Simulation summary

A selenium-on-tin antisite defect in Mg4SnSe6 (Cc) was studied in r2SCAN+rVV10 with HSE06 band edges, where its unpaired electron number in the q = +2 state equals 0.00, its unpaired electron number in the q = 0 state equals 0.00, its unpaired electron number in the q = -1 state equals 1 and its unpaired electron number in the q = -2 state equals 0.00.
Within r2SCAN with HSE06 band edges, a vacant tungsten site in Lu2WO6 (P212121) is found to have an unpaired electron number in the q = -6 state of 0.00.
Within r2SCAN+rVV10 with HSE06 band edges, a vacant cadmium site in MgCdTe2 (Pmn21) is found to have an unpaired electron number in the q = +2 state of 0.00, an unpaired electron number in the q = -1 state of 1 and an unpaired electron number in the q = -2 state of 0.00.
A vacant phosphorus site in MgGeP2 (magnesium germanium phosphide) (I-42d) was studied in r2SCAN with HSE06 band edges (remark: further charges may be stable), where its unpaired electron number in the q = +3 state equals 0.00, its unpaired electron number in the q = +1 state equals 0.00, its unpaired electron number in the q = 0 state equals 1 and its unpaired electron number in the q = -1 state equals 0.00.
Within r2SCAN+rVV10 with HSE06 band edges, Mg vacancy in Mg3CdTe4 (P-43m) (remark: further charges may be stable) is found to have an unpaired electron number in the q = +2 state of 0.00, an unpaired electron number in the q = -1 state of 1 and an unpaired electron number in the q = -2 state of 0.00.
Within r2SCAN with HSE06 band edges, a nitrogen substitutional on oxygen in AlVO4 (aluminium vanadate) (C2/m) (lattice site 4i, frac. coords [0.14, 0, 0.01]) (remark: further charges may be stable) is found to have an unpaired electron number in the q = +3 state of 0.00, an unpaired electron number in the q = +2 state of 1 and an unpaired electron number in the q = -1 state of 0.00.
Within r2SCAN+rVV10 with HSE06 band edges, a vacant silicon site in o-silicon phosphide (Wyckoff position 4a (0, 0.2, 0.44)) (remark: further charges may be stable) is found to have an unpaired electron number in the q = 0 state of 0.00, an unpaired electron number in the q = -1 state of 1 and an unpaired electron number in the q = -2 state of 0.00.
Within r2SCAN with HSE06 band edges, a lithium substitutional on strontium in Sr2MgTeO6 (C2/m) is found to have an unpaired electron number in the q = +2 state of 1, an unpaired electron number in the q = +1 state of 0.00, an unpaired electron number in the q = 0 state of 1 and an unpaired electron number in the q = -1 state of 0.00.
Within r2SCAN with HSE06 band edges, a lanthanum-on-indium antisite defect in LaInS3 (Pnma) is found to have an unpaired electron number in the q = +2 state of 0.00, an unpaired electron number in the q = +1 state of 1 and an unpaired electron number in the q = 0 state of 0.00.
A zinc-on-silicon antisite defect in Cu2ZnSiS4 (copper zinc silicon sulfide) (Pc) was studied in r2SCAN with HSE06 band edges (remark: further charges may be stable), where its unpaired electron number in the q = 0 state equals 2, its unpaired electron number in the q = -1 state equals 1 and its unpaired electron number in the q = -2 state equals 0.00.
A copper-on-aluminum antisite defect in 2H delafossite cuprous aluminate was studied in r2SCAN with HSE06 band edges (remark: further charges may be stable), where its unpaired electron number in the q = 0 state equals 2, its unpaired electron number in the q = -1 state equals 1 and its unpaired electron number in the q = -2 state equals 0.00.
Within r2SCAN with HSE06 band edges, an iron substitutional on aluminum in wurtzite aluminum nitride (P63mc) is found to have an unpaired electron number in the q = +2 state of 3, an unpaired electron number in the q = +1 state of 4, an unpaired electron number in the q = 0 state of 5 and an unpaired electron number in the q = -1 state of 4.
A nitrogen substitutional on oxygen in CaTiTeO6 (P312) was studied in r2SCAN with HSE06 band edges, where its unpaired electron number in the q = +1 state equals 2, its unpaired electron number in the q = 0 state equals 1 and its unpaired electron number in the q = -1 state equals 0.00.
Within r2SCAN with HSE06 band edges, Ag on In's site in Ag2InGaS4 (I-4) is found to have an unpaired electron number in the q = -1 state of 1 and an unpaired electron number in the q = -2 state of 0.00.
Within r2SCAN+rVV10 with HSE06 band edges, a vacant tellurium site in TeSe5 (C2) (remark: further charges may be stable; From another starting structure this defect rearranged the whole cell, so a lower form exists, its energies are upper limits, and its levels may be wrong) is found to have an unpaired electron number in the q = +2 state of 0.00, an unpaired electron number in the q = +1 state of 1, an unpaired electron number in the q = -1 state of 1 and an unpaired electron number in the q = -2 state of 0.00.
Within r2SCAN+rVV10 with HSE06 band edges, a vacant tellurium site in Cu2HgSiTe3S (Cm) (Wyckoff position 2a (0.64, 0, 0.19)) is found to have an unpaired electron number in the q = 0 state of 0.00 and an unpaired electron number in the q = -1 state of 1.
A vacant zinc site in Mg2ZnSeS2 (Cmc21) was studied in r2SCAN with HSE06 band edges, where its unpaired electron number in the q = +2 state equals 0.00, its unpaired electron number in the q = 0 state equals 0.00, its unpaired electron number in the q = -1 state equals 1 and its unpaired electron number in the q = -2 state equals 0.00.
O vacancy in Ca2ZrTiSi2O10 (P-1) (site 2i at 0.27 0.39 0.11) was studied in r2SCAN with HSE06 band edges (remark: further charges may be stable), where its unpaired electron number in the q = +2 state equals 0.00, its unpaired electron number in the q = +1 state equals 1 and its unpaired electron number in the q = 0 state equals 0.00.
A vanadium substitutional on palladium in Pd3P2S8 (palladium thiophosphate) (P-3m1) was studied in r2SCAN+rVV10 with HSE06 band edges, where its unpaired electron number in the q = +1 state equals 2, its unpaired electron number in the q = 0 state equals 3 and its unpaired electron number in the q = -1 state equals 4.
Within r2SCAN with HSE06 band edges, interstitial Al in GaAl2N3 (Cm) (remark: further charges may be stable) is found to have an unpaired electron number in the q = +3 state of 0.00, an unpaired electron number in the q = +1 state of 0.00, an unpaired electron number in the q = 0 state of 1 and an unpaired electron number in the q = -1 state of 0.00.
A vacant oxygen site in AlSiO3 (P-31m) was studied in r2SCAN with HSE06 band edges, where its unpaired electron number in the q = +2 state equals 0.00, its unpaired electron number in the q = +1 state equals 1, its unpaired electron number in the q = 0 state equals 0.00, its unpaired electron number in the q = -1 state equals 1 and its unpaired electron number in the q = -2 state equals 0.00.
Hf vacancy in HfO2 (Pca21) was studied in r2SCAN with HSE06 band edges, where its unpaired electron number in the q = +3 state equals 1, its unpaired electron number in the q = +1 state equals 1, its unpaired electron number in the q = 0 state equals 0.00, its unpaired electron number in the q = -1 state equals 1, its unpaired electron number in the q = -3 state equals 1 and its unpaired electron number in the q = -4 state equals 0.00.
Within r2SCAN with HSE06 band edges, a magnesium substitutional on lanthanum in Ba2LaTaO6 (P21/c) is found to have an unpaired electron number in the q = +2 state of 1, an unpaired electron number in the q = +1 state of 0.00, an unpaired electron number in the q = 0 state of 1 and an unpaired electron number in the q = -1 state of 0.00.
Within r2SCAN with HSE06 band edges, Ti vacancy in PbTi2O6 (C2/m) is found to have an unpaired electron number in the q = -2 state of 0.00.